Compound  Symmetry  Functional  Calculated bandgap [eV]
Li6Y(BO3)3  P21/c  DFT-HSE06  6.6